Simulation summary

Task: estimate the GGA-PBEsol result for LiBaAs in P-6m2.
Answer: mean electron mass 0.12 electron masses

Task: estimate the GGA-PBEsol result for CsCl-type IRb.
Answer: mean electron mass 0.27 electron masses
Measurements on IRb (phase not stated) find an electron mass of 0.72 m_e (polaron mass, at 5 K or lower, cyclotron resonance).

Q: What does LDA give for tetragonal ordered Sc₀.₅Al₀.₅N in #123 (-0.5% uniaxial strain along [110])?
A: The mean electron mass is 0.19 electron masses.

Task: estimate the GGA-PBE result for tetragonal GaN₂Y in #115 (-3% biaxial strain in the (001) plane, other dimensions held).
Answer: mean electron mass 0.24 electron masses

Task: estimate the r²SCAN result for monoclinic O₅Pb₂W in #15.
Answer: mean electron mass 1.03 electron masses

Task: estimate the GGA-PBEsol result for rhombohedral C₇Si₆Ti in #160.
Answer: mean electron mass 1.10 electron masses

Task: estimate the LDA+U result for cubic O₄SiTi in #216.
Answer: mean electron mass 4.55 electron masses

Task: estimate the GGA-PBEsol result for Cs3BrI2 in C2/m.
Answer: mean electron mass 0.28 electron masses

Q: What does LDA give for rosiaite (O₆PbSb₂) (+2% biaxial strain in the (0001) plane)?
A: The mean electron mass is 0.43 electron masses.

Task: estimate the r²SCAN result for Sr5Mg6Hg4P10 in C2/m.
Answer: mean electron mass 0.35 electron masses

Task: estimate the GLLB-SC result for SeZn.
Answer: mean electron mass 0.12 electron masses
Experimentally, SeZn (F-43m) has an electron mass of 0.17 m_e (zincblende, 300 K, density-of-states).

Q: What does GGA-PBE give for TeZn (-1% biaxial strain in the (110) plane)?
A: The mean electron mass is 0.09 electron masses.
In the lab, unstrained TeZn (F-43m) shows an electron mass of 0.124 m_e.

Task: estimate the TPSS result for InBPSb in R3m.
Answer: mean electron mass 0.31 electron masses

Task: estimate the GGA-PBEsol result for hexagonal La₂O₂S in #164.
Answer: mean electron mass 0.92 electron masses

Q: What does r²SCAN give for KBiTe2 in R-3m?
A: The mean electron mass is 0.19 electron masses.

Q: What does r²SCAN give for NaZnP in Pnma?
A: The mean electron mass is 0.46 electron masses.